Simulation summary

At the r2SCAN+rVV10 level, Sr₂RbNF₂ in P-3m1 shows a bulk modulus B0 of 53 GPa.